Computed values

GaTaO4 [Cmmm] by r²SCAN -> pressure coefficient dω/dp of the highest optical phonon 5.2 cm-1/GPa, Gruneisen parameter of the highest phonon mode 1.27, minimum mode Grüneisen parameter for frequencies at or above 50 cm-1 -4.2, bulk modulus B 206 GPa
Zr3Fe4As4 [Pm] by r²SCAN -> ρλ along the worst axis 128 ×10⁻¹⁶ Ω m²
WMo2Te6 [P21/m] by r2SCAN+rVV10 -> V/N 26 Å^3/atom
ZrGa2 on Ge(110) by r²SCAN -> interfacial energy σ 0.73 J/m²
Pb3P2S8 [P213] by r2SCAN+rVV10 -> G 13.0 GPa, tensile modulus 33.4 GPa, Poisson's ratio 0.28, calculated density 4.78 g/cm3, bulk modulus under hydrostatic loading 25.4 GPa, AU 0.26; vs expt.: density = 4.794 g/cm³ (cubic)
Cu2ZrSn2S5 [C2/m] by r²SCAN -> electron occupation of the 3d subshell per copper atom 9.7, band center ε_3d − E_VBM of occupied Cu states -2.73 eV, electron occupation of the 4d subshell per zirconium atom 2.7, electron occupation of the 5s subshell per tin atom 1.9, band center ε_5s − E_VBM of occupied Sn states -6.35 eV, electron occupation of the 5p subshell per tin atom 1.5
PtCo2NiGe4 [Pm] by GGA-PBEsol -> lattice parameter along the a axis 5.298 Å, lattice parameter b 3.467 Å, lattice parameter c 5.975 Å, calculated density 10.02 g/cm3, average nearest-neighbor distance 2.362 Å, angle between the a and c axes of the conventional cell 90.20 deg
body-centered cubic W(111) on body-centered cubic Nb(111), lattice match 4 by r2SCAN+rVV10 -> separation work 7.19 J/m², minimum atom–atom distance between film and substrate 2.70 Å, V_CPD 0.259 eV